DFT-HSE06 predicts that trigonal Mg₃STe₂ (space group P3̄m1) has a cell volume of 138.6 Å³ and a number of atoms in the cell of 6. r2SCANh gives orthorhombic In₁₆OsMo₇O₄₈ (space group Cmmm) a cell volume (Z = 2) of 1752 Å³ and a volume per atom of 12.17 Å³. PET-MAD-S 1.6 (machine-learned potential) predicts that monoclinic K₂PbSnGeS₄ (space group Cm) has a cell volume of 488.9 Å³, a number of atoms in the cell of 18 and a volume per atom of 27.16 Å³. DFT-PBEsol gives HfRh3B (space group Pm-3m) a cell volume (5 atoms) of 67.85 Å³ and a volume per atom of 13.57 Å³. PET-OMat-S (machine-learned potential) gives tetragonal europium hydride chloride (space group P4/nmm) a cell volume of 112.9 Å³, a number of formula units Z of 2 and a volume per atom of 18.81 Å³. DFT-PBEsol gives tetragonal beryllium sulfide (space group P4₂/mnm) a cell volume of 118.5 Å³, a number of formula units Z of 4 and a volume per atom of 14.82 Å³. rVV10 predicts that Ta2MoIr (space group Fm-3m) has a cell volume of 269.3 Å³, a number of atoms in the cell of 16 and a volume per atom of 16.83 Å³. DFT-r2SCAN gives triclinic LiGaCl₃Br (space group P1) a cell volume of 168.5 Å³, a number of atoms in the cell of 6 and a volume per atom of 28.08 Å³. PET-OMat-S (machine-learned potential) gives orthorhombic TiPdSi₂ (space group Pmc2₁) a cell volume of 119.6 Å³ and a number of formula units Z of 2. MACE-MPA-0 (machine-learned potential) gives orthorhombic Ti₂N₂O (space group Cmc2₁) a cell volume of 337.1 Å³, a number of atoms in the cell of 20 and a volume per atom of 16.85 Å³. r2SCAN+rVV10 predicts that monoclinic BaSr₅Po₆ (space group C2/m) has a cell volume of 972.7 Å³ and a number of formula units Z of 2. GAM gives MgHg3S3Se (space group R3m) a cell volume (hexagonal axes) of 667.6 Å³ and a number of formula units Z of 3. DFT-PBEsol predicts that LiPd2 (space group Fd-3m) has a cell volume (Z = 8) of 387.7 Å³. MACE-MPA-0 (machine-learned potential) predicts that rhombohedral Pb₅S₃SeTe (space group R3m) has a cell volume (hexagonal axes) of 881.4 Å³, a number of formula units Z of 3 and a volume per atom of 29.38 Å³. DFT-PBEsol predicts that tetragonal Hf₂GaSb₃ (space group P4̄m2) has a cell volume of 129.2 Å³, a number of formula units Z of 1 and a volume per atom of 21.53 Å³. PBEsol+U predicts that trigonal KNiGaF₆ (space group P312) has a cell volume (9 atoms) of 132.8 Å³. DFT-r2SCAN predicts that CaBe2Ge2-type NdIr₂Si₂ has a cell volume of 171.6 Å³, a number of atoms in the cell of 10 and a volume per atom of 17.16 Å³. DFT-PBEsol gives tetragonal Nb₅Fe (space group P4/mmm) a cell volume of 97.49 Å³ and a number of atoms in the cell of 6. DFT-r2SCAN gives MgTl2HfTe4 (space group I-42m) a cell volume of 547.6 Å³, a number of atoms in the cell of 16 and a volume per atom of 34.22 Å³. DFT-PBEsol gives trigonal InGaP₂ (space group P3m1) a cell volume of 90.72 Å³, a number of formula units Z of 1 and a volume per atom of 22.68 Å³. rVV10 gives rhombohedral beryllium telluride (space group R3̄m) a cell volume (hexagonal axes) of 285.4 Å³ and a number of atoms in the cell of 12. DFT-r2SCAN gives trigonal Pb₅SnSe₆ (space group P3̄m1) a cell volume of 349.5 Å³ and a number of formula units Z of 1. DFT-HSE06 gives orthorhombic Rh₃PtAl₄ (space group Pmmm) a cell volume of 107.4 Å³ and a number of atoms in the cell of 8. SevenNet-0 (machine-learned potential) predicts that fcc platinum has a cell volume (4 atoms) of 63.00 Å³. DFT-PBE gives cubic trizinc diantimonide (space group Pn3̄m) a cell volume (10 atoms) of 261.7 Å³ and a volume per atom of 26.17 Å³. PET-OMat-S (machine-learned potential) gives monoclinic Y₆Pt₃Al₂Ga (space group C2) a cell volume (Z = 2) of 560.6 Å³. PET-MAD-S 1.6 (machine-learned potential) gives monoclinic Ga₂Al₄N₃As₃ (space group Cm) a cell volume of 385.5 Å³ and a number of formula units Z of 2. r2SCAN+rVV10 gives monoclinic tin selenohypodiphosphate (space group Pc) a cell volume of 523.8 Å³ and a number of formula units Z of 2. rev-vdW-DF2 gives rhombohedral tetraarsenic trisulfide (space group R3̄m) a cell volume (hexagonal axes, 42 atoms) of 888.5 Å³ and a volume per atom of 21.15 Å³. DFT-r2SCAN predicts that orthorhombic Sm₂ZrS₅ (space group Pnma) has a cell volume of 674.9 Å³ and a number of formula units Z of 4. DFT-r2SCAN predicts that AgCu2SbS4 (space group I-42m) has a cell volume (Z = 2) of 333.0 Å³. r2SCAN-L gives trigonal Ta₂ZrSi₃C₆ (space group P3m1) a cell volume (Z = 1) of 151.6 Å³.